cubic TmMg16Al12 (I-43m, cubic)
functional: r²SCAN
r2SCAN electron-phonon resistivity at 300 K in the lowest-resistivity direction, including any SOC correction: 23.83 μΩ-cm

Cs2RbMn3Cl9 (R-3m)
functional: r2SCAN+U+rVV10
energy above the convex hull: 2 meV/atom
volumetric mass density: 3.44 g/cm3